DFT results

As₂Te₃ (P2₁/c, #14) by evGW0 from r2SCAN => E_g^dir (evGW₀) 1.41 eV [measured: band gap 1.0 eV]